Within r²SCAN, monoclinic NaGaCr₂O₈ (C2/m, no. 12) is found to have a proportion of the phonon thermal conductivity due to interband tunnelling at 300 K in r2SCAN of 15 %, a r2SCAN Boltzmann-transport lattice thermal conductivity anisotropy (highest/lowest direction) at 300 K of 3.07 and a four-phonon contribution to the total scattering rate of heat-carrying phonons at 300 K (BTE, r2SCAN) of 21 %.

Sr2YSbO6 (P21/c) was studied in r²SCAN, where its proportion of the phonon thermal conductivity due to interband tunnelling at 300 K in r2SCAN equals 12 %, its r2SCAN Boltzmann-transport lattice thermal conductivity anisotropy (highest/lowest direction) at 300 K equals 1.11, its lattice thermal conductivity along the least conductive direction at 300 K (BTE, r2SCAN) equals 3.26 W m-1 K-1, its average frequency-normalised phonon broadening at 300 K at the r2SCAN level equals 2.5 %, its r2SCAN Boltzmann-transport lattice thermal conductivity κ_l along the best-conducting direction at 300 K equals 3.60 W m-1 K-1 and its phonon MFP at 50% of cumulative κ_L at 300 K from the Boltzmann transport equation with r2SCAN equals 31.9 nm.